DFT results

| Compound | Symmetry | System | Theory | Remark | Configurational energy (P31m ordering taken as zero) [meV/atom] |
|---|---|---|---|---|---|
| Cu3AlGa2Te6 | Cm | Cm configuration, 40% heteroatomic pairs | r²SCAN+D3(BJ)-ATM | doubtful: it includes the strain energy of another functional's geometry | -14.58 |